Task: estimate the r²SCAN result for GaRhTiV (F4̄3m).
Answer: magnetisation 0.61 T

Task: estimate the r2SCAN+U result for CuO₁₄P₄Sc₂ (P2₁/c).
Answer: magnetisation 0.040 T

Q: What does r2SCAN+U give for La₂NiO₆Tl (P2₁/c)?
A: The magnetisation is 0.087 T.

Task: estimate the r2SCAN+U result for Cu₂O₂₄P₆SbV₃ (P1).
Answer: magnetisation 0.10 T and spin polarisation at Fermi level 100 %